Calculated properties

When C4 Si2 V1 W1 (P3m1) (in the NbWSi2C4 lattice) is calculated with r2SCAN, the lowest optical phonon at the zone centre (negative if imaginary) is 97.42 cm⁻¹.